DFT results

Within r2SCAN on a learned potential's paths, Zn migration by the interstitial mechanism in ZnAs2 (P21/c) (path: the easiest that leads in all three directions) is found to have a migration barrier in all three directions of 1.46 eV.
I vacancy migration in K2RuONI5 (Pnma, #62) (ion charge: -1, path: the easiest that leads in all three directions) was studied in r2SCAN+rVV10 on a learned potential's paths, where its migration barrier in all three directions equals 0.99 eV.